With r2SCAN+rVV10, we obtain for CaGeS2 [P21/m, #11] an a-axis electron effective mass of 0.42 m₀, an electron effective mass along the b axis of 0.44 m₀ and an electron effective mass me* along the c direction of 11 m₀.
With r²SCAN, we obtain for a neutral Fe vacancy in fcc Fe [Fm-3m] (Fe-rich) an E_f (unrelaxed) of 1.87 eV.
In experiments on MgO (Fm-3m), the longitudinal speed of sound is 9.692 km/s (periclase, 298 K, isotropic average from single crystal, ultrasonic interferometry), the transverse speed of sound is 6.014 km/s (rock salt, 300 K, Hill average of single-crystal constants, ultrasonic pulse) and the Debye temperature is 950 K (cubic, single crystal). Calculations on magnesium oxide (MgO) with BEEF-vdW yield a vL of 9.43 km s⁻¹, a vT of 5.86 km s⁻¹ and a TD of 895 K.
With HSE, we obtain for the Mn-Fe-Hg-Al compound Mn3FeHg2Al2 [Fmmm, #69] (keeping the Mn3FeZn2Al2 lattice) a DOS within ~0.2 eV of EF of 0.274 states/eV per atom, a spin polarization near the Fermi level of -9.10 % and a maximum spin magnetic moment on a single atom of 4.126 Bohr magnetons.